First-principles data

| Compound | Symmetry | Theory | Result |
|---|---|---|---|
| orthorhombic Ru5NiZr6 | Immm | DFT (r2SCAN) | nearest neighbours (Zr–Ni) 2.81 Å; nearest neighbours (Zr–Ru) 2.81 Å |
| CaPb2SnS4 | P2/m | r²SCAN+rVV10 | nearest neighbours (Ca–S) 2.86 Å; nearest neighbours (Sn–S) 2.89 Å; nearest neighbours (Pb–S) 2.96 Å |
| tetragonal YLF | I41/a | DFT (r2SCAN) | nearest neighbours (Li–F) 1.89 Å; nearest neighbours (Y–F) 2.25 Å |
| orthorhombic BiAgKRb | Amm2 | r²SCAN+rVV10 | nearest neighbours (Ag–Bi) 2.77 Å; nearest neighbours (K–Bi) 3.68 Å; nearest neighbours (Rb–Bi) 3.68 Å |
| La3Al11 | Immm | DFT (r2SCAN) | nearest neighbours (Al–Al) 2.66 Å; nearest neighbours (La–Al) 3.24 Å |
| rhombohedral RhCo2CsCl8 | R-3 | r²SCAN+U+rVV10 | nearest neighbours (Co–Cl) 2.21 Å; nearest neighbours (Rh–Cl) 2.35 Å; nearest neighbours (Cs–Cl) 3.56 Å |
| tetragonal GaZn4Ca5 | P4/mmm | DFT (r2SCAN) | nearest neighbours (Ca–Ga) 3.15 Å; nearest neighbours (Ca–Zn) 3.15 Å |
| monoclinic Ni(NH3)2C2O4 | C2/c | r²SCAN+U+rVV10 | nearest neighbours (N–H) 1.02 Å; nearest neighbours (C–O) 1.25 Å; nearest neighbours (Ni–N) 2.06 Å |
| trigonal Os2NaK3O8 | P-3m1 | DFT (r2SCAN) | nearest neighbours (Os–O) 1.77 Å; nearest neighbours (Na–O) 2.35 Å; nearest neighbours (K–O) 2.54 Å |
| trigonal AlInF6 | P-31c | DFT (r2SCAN) | nearest neighbours (Al–F) 1.81 Å; nearest neighbours (In–F) 2.08 Å |
| monoclinic Al5Fe6 | C2/m | DFT (r2SCAN) | nearest neighbours (Fe–Al) 2.44 Å; nearest neighbours (Fe–Fe) 2.47 Å |
| triclinic C13H10N2O6 | P-1 | r²SCAN+rVV10 | nearest neighbours (C–H) 1.08 Å; nearest neighbours (C–O) 1.21 Å; nearest neighbours (O–N) 1.22 Å; nearest neighbours (C–N) 1.31 Å; nearest neighbours (C–C) 1.38 Å |
| KNa2PuBr6 | R3 | r²SCAN+rVV10 | nearest neighbours (Pu–Br) 2.88 Å; nearest neighbours (Na–Br) 2.89 Å; nearest neighbours (K–Br) 3.16 Å |
| CaZrCu4Al2 | P-6m2 | DFT (r2SCAN) | nearest neighbours (Cu–Al) 2.50 Å; nearest neighbours (Zr–Cu) 2.63 Å; nearest neighbours (Ca–Cu) 2.93 Å |
| monoclinic Sn2AgSr2 | C2/m | DFT (r2SCAN) | nearest neighbours (Ag–Sn) 2.84 Å; nearest neighbours (Sr–Ag) 3.41 Å; nearest neighbours (Sr–Sn) 3.42 Å |
| hexagonal magnesium germanide | P-62m | DFT (r2SCAN) | nearest neighbours (Mg–Ge) 2.67 Å |